Simulation summary

r2SCAN meta-GGA predicts that copper cadmium oxide (Cu2CdO4) (space group I41/a) has a G-modulus of 56.4 GPa, a modulus of elasticity in tension of 150 GPa, a Poisson ratio of 0.33, a calculated density of 6.75 g cm⁻³, a bulk modulus of 144 GPa and a Ranganathan–Ostoja-Starzewski anisotropy index of 0.90.
r2SCAN meta-GGA gives MgScHfTiO6 (space group R3) a G-modulus of 84 GPa and a modulus of elasticity in tension of 218 GPa.
r2SCAN meta-GGA gives Nb4Ge4Sb3Te (space group P4mm) a G-modulus of 82 GPa and a modulus of elasticity in tension of 202 GPa.
r2SCAN meta-GGA gives the Fe-Co-Rh-Ga compound FeCoRh4Ga2 (space group P4/mmm) a G-modulus of 103 GPa, a modulus of elasticity in tension of 267 GPa, a Poisson ratio of 0.30, a calculated density of 10.4 g cm⁻³, a bulk modulus of 219 GPa and a Ranganathan–Ostoja-Starzewski anisotropy index of 0.20.
r2SCAN+rVV10 predicts that the Tl-Bi compound TlBi2 (space group P6/mmm) has a G-modulus of 12 GPa and a modulus of elasticity in tension of 33 GPa.
r2SCAN meta-GGA predicts that niobium rhodium boride (Nb2Rh6B) (space group Fm-3m) has a G-modulus of 109 GPa, a modulus of elasticity in tension of 288 GPa, a Poisson ratio of 0.32, a calculated density of 10.9 g cm⁻³, a bulk modulus of 267 GPa and a Ranganathan–Ostoja-Starzewski anisotropy index of 0.01.
r2SCAN meta-GGA gives Ag5S2F (space group Cm) a G-modulus of 13.8 GPa, a modulus of elasticity in tension of 38.8 GPa, a Poisson ratio of 0.40, a calculated density of 7.25 g cm⁻³, a bulk modulus of 63.2 GPa and a Ranganathan–Ostoja-Starzewski anisotropy index of 2.4.
r2SCAN meta-GGA gives MoRu5 (space group Cm) a G-modulus of 185 GPa, a modulus of elasticity in tension of 466 GPa, a Poisson ratio of 0.26, a calculated density of 12 g cm⁻³, a bulk modulus of 325 GPa and a Ranganathan–Ostoja-Starzewski anisotropy index of 0.03.
r2SCAN+rVV10 predicts that In2BiAs (space group I-42d) has a G-modulus of 22 GPa and a modulus of elasticity in tension of 57 GPa.
r2SCAN meta-GGA gives the Ca-La-Ni-Pt compound CaLaNi4Pt6 (space group P6/mmm) a G-modulus of 79 GPa and a modulus of elasticity in tension of 205 GPa.
r2SCAN meta-GGA gives Zn2Ge3O8 (space group C2/c) a G-modulus of 45 GPa and a modulus of elasticity in tension of 121 GPa.
r2SCAN meta-GGA predicts that the Y-Ni-Sn compound Y2Ni2Sn (space group Immm) has a G-modulus of 33.8 GPa, a modulus of elasticity in tension of 90.9 GPa, a Poisson ratio of 0.34, a calculated density of 6.93 g cm⁻³, a bulk modulus of 95.1 GPa and a Ranganathan–Ostoja-Starzewski anisotropy index of 0.71.